Compound & Symmetry & Case & Theory & Binding energy E_B (E_F = 0) [eV] & Core-level binding energy shift [eV] & Initial-state CLS [eV] & Core-level shift due to final-state effects [eV] \\
\hline
Pd4Se & P-421c & Se 3d core level, reference: 2H-NbSe2, in space group 194 & r²SCAN & 55.36 & 2.26 & 2.42 & -0.16 \\
AgMnIn4S8 & R3m & In 3d core level, reference: indium, in space group 139 & r²SCAN & 444.27 & 0.37 & -0.28 & 0.66 \\
NbN & Fm-3m & N 1s core level, reference: TiN, in space group 225 & r²SCAN & 397.72 & 0.55 & 0.78 & -0.23 \\
NiPdGe & P4/nmm & Ni 2p core level, reference: NiAl, in space group 221 & r²SCAN & 852.88 & 0.08 & 0.10 & -0.02 \\